Calculated properties

- CoMnTi2W4 in P-4m2, No. 115, 1/1 superlattice: DFT-PBEsol enthalpy of formation -0.09 eV atom⁻¹
- Ir4Si3Sr in P4/mmm, No. 123, recoil-free γ-ray resonance absorption by iridium-193: DFT-r2SCAN Ir Mössbauer shift δ (w.r.t. Ir metal) -0.23 mm/s
- Ti4BBi2 in I4/mcm: DFT-r2SCAN largest sphere-integrated spin magnetic moment 0.43 μB, altermagnetic stabilisation energy, min E_other − min E_AM -11 meV per magnetic atom
- Bi2LaMg in P4/nmm, No. 129: DFT-PBEsol bulk modulus B 50 GPa
- CuGa5S8 in C2, No. 5: DFT-r2SCAN Froehlich coupling parameter of the electron polaron 0.548, binding energy of the electron polaron 20 meV, polaron mass for electrons 0.28 m_e, mean longitudinal optical phonon energy 37 meV
- Hf2NZn in R-3m, No. 166, (0001)-plane biaxial strain: -1.2%: MS-B86bl density of states N(E) averaged over approximately E_F ± 0.2 eV 0.411 states/eV per atom, elastic strain energy 4.145 meV per atom, mean in-plane stress σ_∥ (positive = tensile) -3.350 GPa
- CLa3Tl in Pm-3m, No. 221, neutral lanthanum self-interstitial, 35-atom simulation cell, with respect to the elemental phases: r2SCAN+SOC (remark: doubtful: it includes the strain energy of another functional's geometry) E_f 1.68 eV
- ZrTiPd2Cu2In2 in P-4m2: DFT-r2SCAN optical reflectivity R at 450 nm 39 %, optical reflectivity R at 550 nm 42 %, optical reflectivity R at 633 nm 44 %, optical reflectivity R at 650 nm 46 %
- BaSrCa2O2Te2 in P3m1, +2.4% biaxial strain in the (0001) plane: DFT-r2SCAN calculated smallest direct gap 2.660 eV
- Ag3Au8In in P2/m, No. 10: DFT-r2SCAN abs. cross section per particle volume (small sphere in water, 400–700 nm) 30 μm²/μm³, abs. cross section per particle volume (small sphere in water, 700–1350 nm) 1.3 μm²/μm³
- Ag2Pt7Y3 in R-3m, No. 166: DFT-r2SCAN orbital-resolved DOS at E_F for Y 4d (eV⁻¹ per Y atom) 0.54, orbital-resolved DOS at E_F for Pt 5d (eV⁻¹ per Pt atom) 0.48, orbital-resolved DOS at E_F for Ag 4d (eV⁻¹ per Ag atom) 0.071
- c-BN(001) contacted by ZrNi2Ga: r2SCAN with HSE06 band edges (remark: this method failed its lab check) electron injection barrier 2.86 eV, hole injection barrier 2.92 eV